Calculated properties

Formula	Space group	Method	Result
TiNbPdAl	P4mm	DFT-r2SCAN	states at the Fermi level per eV per atom of its element (Ti 3d) 0.73; states at the Fermi level per eV per atom of its element (Nb 4d) 0.42; states at the Fermi level per eV per atom of its element (Pd 4d) 0.13; states at the Fermi level per eV per atom of its element (Al 3p) 0.18
TmPtSi	Pnma, #62	DFT-r2SCAN	states at the Fermi level per eV per atom of its element (Tm 5d) 0.45; states at the Fermi level per eV per atom of its element (Pt 5d) 0.21; states at the Fermi level per eV per atom of its element (Si 3p) 0.34